DFT results

trigonal dilithium hexafluorozirconate was studied in revPBE+D3, where its calculated smallest direct band-gap energy Eg,dir equals 6.87 eV.

Within DFT (LDA), Li2 Sb1 Se4 Y1 (P2/m, monoclinic) is found to have a volume per atom of 21.6 Å3/atom.

Within DFT-r2SCAN, C2 Hf4 P1 S1 (P-6m2, hexagonal) is found to have a partial DOS of Hf 5d states at EF per eV and Hf atom of 0.54, a partial DOS of C 2p states at EF per eV and C atom of 0.072, a partial DOS of P 3p states at EF per eV and P atom of 0.12 and a partial DOS of S 3p states at EF per eV and S atom of 0.058.

Within r2SCAN+rVV10, Cs3PaPu3Se8 (R-3m) is found to have a formation energy relative to the convex hull of 2 meV atom⁻¹, an E_coh per atom of 4.60 eV atom⁻¹, a ρ of 6.21 g cm⁻³ and a formation energy per atom including spin-orbit coupling of -1.783 eV atom⁻¹.

Cd3 Hg3 S4 Te2 (P3m1, trigonal) was studied in B3PW91, where its calculated minimum vertical band gap equals 0.221 eV.

Within DFT-r2SCAN, Hf1 Ni4 Sb4 Ti2 (I-42m, tetragonal) (remark: signs depend on the cell's orientation) is found to have an electronic EO coefficient r41^el of 0.65 pm/V and an electronic EO coefficient r63^el of 0.64 pm/V.

Within DFT (LDA), B3 beryllium selenide (-3% biaxial strain in the (111) plane, other dimensions held) is found to have a directionally averaged hole effective mass (harmonic mean) of 0.338 m0.

Mg4 Sc1 Zr1 (Pmmm, orthorhombic) was studied in DFT-r2SCAN, where its absolute value of the nuclear quadrupole coupling constant of zirconium equals 23.9 MHz and its highest-frequency Zr NQR line equals 7.13 MHz.

Within DFT-r2SCAN, Cu1 In1 La1(10-10) (P-62m, hexagonal) (outermost layer La, subsurface Cu) is found to have a surface energy per unit area of 1.12 J/m².

Ba1 Ca1 Pt1 (P4/nmm, tetragonal) was studied in BLYP (remark: doubtful), where its D(E) averaged from about 0.2 eV below to about 0.2 eV above EF equals 0.532 states/eV per atom.

Within DFT-HSE06, Zr6N6TeS2 (P-31m) (remark: doubtful) is found to have a directionally averaged hole effective mass (harmonic mean) of 0.487 m0.

Se4 Te1 Zn5 (I-4m2, tetragonal) (+2% biaxial strain in the (100) plane) was studied in DFT-HSE06, where its volume per atom equals 24.9 Å3/atom.

Within r2SCAN with HSE06 band edges, substitutional Mg on the In site (Mg(In)) in Cu2 In2 S1 Se3 (C2, monoclinic) (in the growth that favours it most) is found to have a formation energy with the Fermi level at midgap of 0.52 eV.

Within DFT-r2SCAN, Mg2 Ru2 Sn1 (P4/mbm, tetragonal) is found to have a magnetisation μ0M of 0.078 T and a spin polarization at the Fermi level of -59 %.

Within DFT-r2SCAN, Ca1 F6 Ge1 (P312, trigonal) is found to have an electric field gradient Vzz at Ca of -1.25 ×10²¹ V/m², an EFG asymmetry parameter η at the Ca site of 0.00, an absolute value of the nuclear quadrupole coupling constant of calcium of 1.24 MHz, a highest-frequency Ca NQR line of 0.265 MHz, an electric field gradient Vzz at Ge of -0.68 ×10²¹ V/m² and an EFG asymmetry parameter η at the Ge site of 0.00.

Within MACE-MPA-0 (machine-learned potential), Ag4 La1 O4 Y3 (I4mm, tetragonal) (-2% biaxial strain in the (100) plane) is found to have a volume per atom of 18.8 Å3/atom.

Within GW (G₀W₀@r2SCAN), elpasolite Cs2KScCl6 (Fm-3m, cubic) is found to have a calculated smallest direct band-gap energy Eg,dir of 7.71 eV, a QP renormalization factor Z_VBM of 0.79, a quasiparticle renormalization factor Z at the CBM of 0.77, a calculated band gap including spin-orbit coupling of 7.68 eV and a calculated minimum direct band gap with spin-orbit coupling of 7.68 eV.

In1 Mg1 S4 Y1 (Imma, orthorhombic) was studied in DFT-r2SCAN, where its bulk-to-shear modulus ratio equals 2.60, its longitudinal speed of sound equals 5.44 km s⁻¹, its shear wave velocity equals 2.75 km s⁻¹, its mean sound velocity vm equals 3.08 km s⁻¹, its Debye temperature TD equals 320 K and its lower limit of lattice thermal conductivity equals 0.74 W m⁻¹ K⁻¹.

L10 MnPd (P4/mmm) (-2.25% uniaxial strain along [110], other dimensions held) was studied in PET-OMat-S (machine-learned potential), where its frequency of the highest optical mode at Γ in the computed cell equals 215.4 cm-1, its ΔE vs. the undeformed cell equals 5.233 meV atom⁻¹ and its uniaxial stress (+ tensile, − compressive) equals -4.897 GPa.

Within DFT-HSE06, In1 Mo3 (Pm-3n, cubic) is found to have a frequency of the lowest Γ-point optical mode (negative values denote imaginary frequencies) of 97.36 cm-1.

Bi1 Te3 Y4(100) (I4/mmm, tetragonal) (15.3 Å film) was studied in HSE12s, where its vacuum work function equals 3.08 eV.

Within DFT-PBEsol, tiemannite (mercuric selenide) is found to have a bulk elastic modulus of 51 GPa. As measured, it has a bulk modulus of 48.3 GPa.

Electrons in Sr5Si2N6 (C2/c) was studied in r2SCAN + SOC, where its peak thermoelectric power factor per relaxation time at 300 K equals 2.7 ×10¹⁰ W/(m K² s) and its peak thermoelectric power factor per relaxation time at 600 K equals 6.5 ×10¹⁰ W/(m K² s).

Within r2SCAN with HSE06 band edges, substitutional Be on the B site (Be(B)) in B4 Ba1 Bi2 O10 (P21/c, monoclinic) (site 4e at 0.2 0.13 0.66, in the growth that favours it most) (remark: further charges may be stable) is found to have a charge-state +1 formation energy (EF at the VB maximum) of 1.48 eV, a charge-state 0 formation energy (EF at the VB maximum) of 1.20 eV and a charge-state -1 formation energy (EF at the VB maximum) of 2.43 eV.

Al2 S1 Zr4 (C2/m, monoclinic) was studied in DFT-r2SCAN, where its ρ equals 5.34 g cm⁻³, its energy relative to competing phases equals 41 meV atom⁻¹, its E_coh per atom equals 5.53 eV atom⁻¹ and its density of states at the Fermi level equals 0.63 per eV per atom.

SrNdAgSe2S (Cmcm) was studied in DFT-HSE06 (remark: 4f levels left out), where its calculated band-gap energy equals 2.09 eV.

Within MACE-MPA-0 (machine-learned potential), MgCd3Zn2O6 (Cm) is found to have a volume per atom of 14.5 Å3/atom.

Li3NbO4(110) deposited on BaSiO3(001) was studied in r2SCAN+rVV10 with HSE06 band edges, where its VBO (Li3NbO4 relative to BaSiO3) equals 0.0187 eV and its CBO (Li3NbO4 relative to BaSiO3) equals -0.957 eV.

Within r2SCAN+rVV10 with HSE06 band edges, InNbO4(010) deposited on LiCl(100) is found to have a VBO (InNbO4 relative to LiCl) of 0.0921 eV and a CBO (InNbO4 relative to LiCl) of -2.93 eV.

Within DFT-r2SCAN, B6 Ta2 V1 (P6/mmm, hexagonal) is found to have a largest on-site spin moment (sphere-integrated) of 0.43 μB.

Within DFT-r2SCAN, Y3ScO6 (R-3) is found to have a density-of-states mass of conduction electrons of 0.62 m0, a CB effective density of states at 300 K of 1.2e+19 cm^-3, an energy separation between the two lowest conduction bands of 0.12 eV, a hole effective mass mh* of 5.8 m0, a hole density-of-states effective mass of 11 m0 and an effective density of states at the valence band edge at 300 K of 9.5e+20 cm^-3.

Y3AlO6 (Cmc21) was studied in r2SCAN+rVV10, where its volume per atom equals 12.9 Å3/atom.